{"compound": "RbInF2Cl2", "space_group": "P4/mmm", "method": "PBEsol", "lowest optical phonon at the zone centre (negative if imaginary) [cm⁻¹]": 48.88, "mean electronic relative permittivity": 2.651, "onset of strong absorption (10 per μm) [eV]": 4.740, "reflectance at 589 nm [%]": 7.062, "refractive index at 589 nm": 1.724, "extinction coefficient at 589 nm": 0.000}
{"compound": "Zn3CdS3Te", "space_group": "Cm", "system": "[100] axis strained uniaxially by -1.5%", "method": "PET-OMAD-S (machine-learned potential)", "lowest optical phonon at the zone centre (negative if imaginary) [cm⁻¹]": 21.03}
{"compound": "InGa3AsBi3", "space_group": "Amm2", "method": "PET-OMat-S (machine-learned potential)", "lowest optical phonon at the zone centre (negative if imaginary) [cm⁻¹]": 21.61}
{"compound": "ZnLuNi", "space_group": "P-62m", "method": "PBEsol", "lowest optical phonon at the zone centre (negative if imaginary) [cm⁻¹]": 59.72}
{"compound": "RbCaH2F", "space_group": "P4/mmm", "method": "LDA", "lowest optical phonon at the zone centre (negative if imaginary) [cm⁻¹]": 64.57}
{"compound": "CsH2N", "space_group": "Cm", "system": "+2% equibiaxial strain in (100), other strain components zero", "method": "HSE06", "lowest optical phonon at the zone centre (negative if imaginary) [cm⁻¹]": 37.38}
{"compound": "Sb2Se2Te", "space_group": "R3m", "system": "[0001] axis strained uniaxially by -3%", "method": "r2SCAN+D3(BJ)", "lowest optical phonon at the zone centre (negative if imaginary) [cm⁻¹]": 47.00}
{"compound": "LaCaBa10", "space_group": "I4/mmm", "system": "biaxial ε_∥ = +2%, (100) plane", "method": "r2SCAN", "lowest optical phonon at the zone centre (negative if imaginary) [cm⁻¹]": 25.94}
{"compound": "MoSe3", "space_group": "Imma", "method": "HSE06", "lowest optical phonon at the zone centre (negative if imaginary) [cm⁻¹]": -93.81}
{"compound": "Cu4PtIrMg2", "space_group": "I4/mmm", "method": "HSEsol", "lowest optical phonon at the zone centre (negative if imaginary) [cm⁻¹]": 68.92}
{"compound": "TaRu5Si4", "space_group": "P4/mmm", "system": "at 4 GPa", "method": "PET-MAD-S 1.6 (machine-learned potential)", "lowest optical phonon at the zone centre (negative if imaginary) [cm⁻¹]": 59.39}
{"compound": "magnesium metastannate", "space_group": "P21/m", "system": "[010] axis strained uniaxially by -2.4%", "method": "PBEsol", "lowest optical phonon at the zone centre (negative if imaginary) [cm⁻¹]": 90.73}